triclinic Mo₄O₃(PO₄)₂ [P1̄] / r²SCAN+U / modulus of rigidity 60 GPa / Young's modulus (Y) 156 GPa